Calculated properties

| Formula | Symmetry | Case | Method | Result |
|---|---|---|---|---|
| beta-HfMo2O8 | C2/c | interstitial Hf | r2SCAN with HSE06 band edges | free-to-bound emission linewidth at 300 K (hole capture in charge state +3) 0.51 eV |
| monoclinic AlSc2Si2 | C2/m, monoclinic | - | r2SCAN | electron occupation of the 3d subshell per scandium atom 2.0; centroid of the occupied Sc 3d PDOS (EF = 0) -1.88 eV; electron occupation of the 3p subshell per aluminum atom 2.2; centroid of the occupied Al 3p PDOS (EF = 0) -4.32 eV; electron occupation of the 3p subshell per silicon atom 3.1; centroid of the occupied Si 3p PDOS (EF = 0) -3.51 eV |
| monoclinic As2BaCs3O8 | C2/m, monoclinic | - | r2SCAN shifted to the HSE06 gap | refractive index n (λ → ∞) 1.79; electronic part of the relative permittivity (εel) 3.20; index of refraction at 589 nm 2.00; birefringence Δn at long wavelengths 0.306; 589 nm birefringence 0.777; direct absorption onset at α = 1 μm⁻¹ 2.48 eV |
| rhombohedral O12P3SbTi | R3c, rhombohedral | - | r2SCAN | first-neighbor distance r(P–O) 1.51 Å; first-neighbor distance r(Ti–O) 1.91 Å; first-neighbor distance r(Sb–O) 1.94 Å |